{"formula": "YbCuGe", "sg": "No. 194", "xc": "the free ion's multiplets", "μ_eff (free f ion, 300 K) [Bohr magnetons]": 4.5}
{"formula": "Sm2Mg3Tl", "sg": "No. 166", "xc": "the free ion's multiplets", "μ_eff (free f ion, 300 K) [Bohr magnetons]": 1.6}